Computed values

[r²SCAN] MnRh₂Zn₆ intermetallic in C2/m: bulk modulus B0 = 131 GPa
[Boltzmann equation in r2SCAN+U] CuCr₂O₄ (copper chromium oxide) in I4₁/amd (remark: without scattering by spins): lattice thermal conductivity anisotropy κ_max/κ_min at room temperature (r2SCAN+U, BTE) = 1.13, κ_lat along the lowest-conductivity axis (T = 300 K, BTE, r²SCAN+U) = 6.04 W/m-K, average lattice thermal conductivity at room temperature (r2SCAN+U) = 6.60 W/m-K
[r²SCAN] Sr₂PtCu intermetallic in P2₁/m: ρλ product along the least favorable axis = 44.1 ×10⁻¹⁶ Ω m²
[r2SCAN+rVV10 shifted to the HSE06 gap] Cs₂LiAsBr₆ in Fm3̄m: zero-frequency electronic refractive index = 2.12, ε∞ = 4.51, optical constant n at 589 nm = 2.26, νd = 10, direct absorption onset at α = 1 μm⁻¹ = 3.46 eV, calculated energy difference ΔE (absorption onset minus band gap) = 0.46 eV
[r2SCAN+rVV10] BaCuTaS4 in P21/m: hole effective mass along the b axis = 0.59 mₑ, hole effective mass mh* at 4° from [100] = 2.0 mₑ, hole effective mass at 4° from the normal to the ab plane = 4.1 mₑ
[r2SCAN+D4+SOC] Ga₈Te₄SeS₃ in Pm, neutral native Ga interstitial (Gaᵢ), 32-atom cell, from the pure elements (remark: doubtful: it includes the strain energy of another functional's geometry): formation energy E_f = 1.68 eV
[r²SCAN] SrCoN₃ (strontium cobalt nitride) in C2/m: closest N–N contact distance = 1.16 Å, NN Co–N separation = 1.69 Å, NN Sr–N separation = 2.57 Å
[r²SCAN] Sc2Ge in P4/nmm: free-carrier plasma frequency = 2.15 eV, Fermi velocity vF (rms) = 2.60 ×10⁵ m/s, resistivity–mean free path product (ρλ) = 30.0 ×10⁻¹⁶ Ω m², smallest intraband plasma frequency = 1.97 eV, maximum Drude plasma frequency = 2.24 eV, resistivity scaling figure of merit ρλ for the best axis = 27.3 ×10⁻¹⁶ Ω m²
[r²SCAN] CeHfGe₂O₈ in I4̄m2: distance to the convex hull = 59 meV atom⁻¹, E_coh per atom = 6.14 eV/atom, ρ_calc = 6.53 g/cm^3, ΔHf (incl. SOC) = -2.739 eV/atom
[r2SCAN+U] Mg₂Ni₃O₈ (magnesium nickel oxide) in C2/m, (0 0 1) slab, Mg termination above 2 O, from the bulk band edges: surface electron affinity (EA) = 5.23 eV
[r²SCAN] NaLi3Ti2O6 in C2/m: Ti quadrupolar coupling constant CQ (absolute value) = 8.98 MHz, position of the highest-frequency peak in the titanium NQR spectrum = 1.92 MHz
[HSE06] Zn₂Mn₂S₃Te in Pm: calculated direct band gap = 1.208 eV, maximum atom-resolved spin moment = 4.429 μB
[r2SCAN+rVV10] tetragonal Sr₂Nb₅O₉(001) grown on cubic CdS(100): shortest interatomic distance across the interface = 2.30 Å, interface dipole Δ = -2.85 eV
[r2SCAN+SOC] Mg2SnO4 in Pbam, holes: S at carrier concentration 1e+18 cm⁻³ and T = 300 K = 642 μV K⁻¹, S at carrier concentration 1e+19 cm⁻³ and T = 300 K = 445 μV K⁻¹, S at carrier concentration 1e+20 cm⁻³ and T = 300 K = 260 μV K⁻¹, S at carrier concentration 1e+21 cm⁻³ and T = 300 K = 128 μV K⁻¹
[r²SCAN] BaLuO₆I in P312: length of lattice vector a = 5.549 Å, cell parameter along the c axis = 5.579 Å, ρ_calc = 5.973 g/cm^3, average nearest-neighbour interatomic distance = 2.017 Å
[r2SCAN+DMFT at 600 K with a fixed double counting] NiPd11Tl4H3 in P4/mmm, double counting: fixed, bands: r2scan, kelvin: 600: relative DMFT spectral weight of the magnetic ions at the poorer gap edge (taken as 0 for no gap or a gap set by a wide band) = 0.00 %
[r²SCAN] MgCu2Zn10 in P-1, neutral Zn vacancy (14-fold site), 26-atom cell: average displacement of first-nearest-neighbor atoms away from the defect site = -0.028 Å, largest atomic shift in the host crystal = 0.260 Å
[HSE06+SOC] La₂MoO₆ (lanthanum molybdenum oxide) in I4̄2m, p-type carriers: maximum power factor per unit relaxation time (PF/τ) at room temperature = 31 ×10¹⁰ W/(m K² s), maximum power factor per unit relaxation time (PF/τ) at 600 K = 43 ×10¹⁰ W/(m K² s), maximum power factor per unit relaxation time (PF/τ) at 900 K = 45 ×10¹⁰ W/(m K² s)
[r²SCAN] CsIn₅S₈ (cesium indium sulfide) in C2/m: m*h (23° off [101̄]) = 0.81 mₑ, hole effective mass along the b axis = 1.6 mₑ, m*h (16° off [101]) = 3.3 mₑ
[r2SCAN+D4] Mg3Au2In in P4/mmm: near-Fermi-level density of states (DOS, window half-width ≈ 0.2 eV) = 0.322 states/eV per atom
[r2SCAN shifted to the HSE06 gap+SOC] monoclinic Bi₂O₃: refractive index along the b axis at 589 nm = 2.51, refractive index at 589 nm at 8° to the c axis = 2.60, refractive index at 589 nm nearly normal to the bc plane = 2.67; vs experimental value: refractive index 2.45 (monoclinic, at 589 nm, only one index listed)
[r2SCAN+rVV10] TlSbH₂Cl₈ in P1̄: distance to the convex hull = 33 meV atom⁻¹, E_coh per atom = 2.58 eV/atom, ρ_calc = 3.23 g/cm^3, ΔHf (incl. SOC) = -0.869 eV/atom
[r2SCAN+rVV10] cubic BaCl₂ (1 1 0) in Fm3̄m, half a layer of BaCl₂ termination above BaCl₂: vertical relaxation of surface barium (negative towards the centre of the slab) = -0.26 Å, vertical relaxation of surface chlorine (negative towards the centre of the slab) = -0.01 Å
[r²SCAN] CsSnIO₆ in P312: ΔE(VB1–VB2) = 0.01 eV